Simulation summary

r2SCAN gives BaMg2Zn4Al (R-3m) a barium 5d density of states at the Fermi energy per eV per barium atom of 0.77, a zinc 3d density of states at the Fermi energy per eV per zinc atom of 0.008 and an aluminum 3p density of states at the Fermi energy per eV per aluminum atom of 0.42.

r2SCAN predicts that Ca3ScGa4 (P4/mmm, tetragonal) has a calcium 3d density of states at the Fermi energy per eV per calcium atom of 0.31, a scandium 3d density of states at the Fermi energy per eV per scandium atom of 0.85, a gallium 4s density of states at the Fermi energy per eV per gallium atom of 0.038 and a gallium 4p density of states at the Fermi energy per eV per gallium atom of 0.42.